First-principles data

Formula; Symmetry; Method; Remark; net magnetization [μB/atom]
CsCrCl₃ (cesium trichlorochromate(II)); Cc, monoclinic; r2SCAN+U+rVV10; -; 0.00
Cu3ScAl4O12; Im-3; DFT-r2SCAN; -; 0.00
BiOSe; C2/m, monoclinic; r2SCAN+D4; -; 0.00
TlTaB₂O₆; Ama2, orthorhombic; DFT-r2SCAN; -; 0.00
NbCoP; Pnma, orthorhombic; DFT-r2SCAN; -; 0.25
RbTbZn₂S₄; P-3m1, trigonal; r2SCAN+rVV10; 4f moments left out; 0.00
Y2MgH8; I4/mmm; r2SCAN+rVV10; -; 0.00
MnFe4CoSi2; R3m; DFT-r2SCAN; -; 1.50
Cr₂O₅ (dichromium pentoxide); Pmmn, orthorhombic; r2SCAN+U; -; 0.00
AgAlP₂Se₆; P2/c, monoclinic; r2SCAN+rVV10; -; 0.00
CaPt3O6; Cmmm; DFT-r2SCAN; -; 0.00
Mn₂TaVO₆; Pc, monoclinic; DFT-r2SCAN; -; 0.00
Tl₂U₂O₇; Imma, orthorhombic; DFT-PBEsol; -; 0.00
TlMgCl₃ (thallium magnesium trichloride); Pnma, orthorhombic; r2SCAN+rVV10; -; 0.00
WReB₄; P-6m2, hexagonal; DFT-r2SCAN; -; 0.00
Ir3Te8; R-3; r2SCAN+rVV10; -; 0.00
Rh₆Cu₃Al₄₆; I4, tetragonal; DFT-r2SCAN; -; 0.00
V6O11; P-1; r2SCANh; -; 0.47
Sr2AlTaO6; I4/m; DFT-PBE; -; 0.00
Cs₄BaI₆; C2/m, monoclinic; r2SCAN+rVV10; -; 0.00
SiS₂OF₆; P1, triclinic; r2SCAN+D4; -; 0.00
RbVCl3; P63/mmc; DFT-HSE06; -; 0.00
TbPtGe; Pnma, orthorhombic; DFT-PBE; 4f moments left out; 0.00
LiAlPH; P3m1, trigonal; r2SCAN+rVV10; -; 0.00